Calculated properties

Au₄Sr₃Ba (Im3̄m)
functional: DFT (r2SCAN)
hull distance: 58 meV/atom
energy of cohesion: 3.39 eV atom⁻¹
D(E_F): 0.69 per eV per atom
band-structure Sommerfeld coefficient γ_band: 12.96 mJ/(mol K²)
theoretical density: 8.62 g/cm^3
formation energy with SOC: -0.744 eV atom⁻¹